DFT results

Ge2MgMnO6 in C2/c, no. 15 was studied in r2SCAN+U, where its VB1–VB2 splitting in the spin channel of the VBM equals 0.03 eV.
SrCuNi2F8 in Cmmm was studied in r2SCAN+U, where its VB1–VB2 splitting in the spin channel of the VBM equals 0.57 eV.
Within r2SCAN+rVV10, Cu2F8Ti in C2/m, no. 12 is found to have a VB1–VB2 splitting in the spin channel of the VBM of 0.00 eV.
Within r2SCAN+U+rVV10, KFeCl4 (potassium tetrachloroferrate(III)) in Pnna, no. 52 is found to have a VB1–VB2 splitting in the spin channel of the VBM of 0.00 eV.
Within r2SCAN+U, MnO9Sr3Ta2 in P-3m1, no. 164 is found to have a VB1–VB2 splitting in the spin channel of the VBM of 0.00 eV.
Within r2SCAN+U+rVV10, CuFeI2Cl2 in P1 is found to have a VB1–VB2 splitting in the spin channel of the VBM of 0.03 eV.
Ac2MnSnO6 in C2/m was studied in r2SCAN+U, where its VB1–VB2 splitting in the spin channel of the VBM equals 0.33 eV.
Br6CrRb2Tl in P21/c, no. 14 was studied in r2SCAN+U+rVV10, where its VB1–VB2 splitting in the spin channel of the VBM equals 0.00 eV.